Calculated properties

zinc-blende AsGa, at a pressure of 4 GPa; r²SCAN+rVV10; hole mass (harmonic mean over directions) 0.145 m_e [experiment: AsGa (F-43m) at ambient pressure: hole mass = 0.48 m_e (density-of-states)]
AgRh3 (space group P4/mmm); DFT-r2SCAN; bulk modulus 206 GPa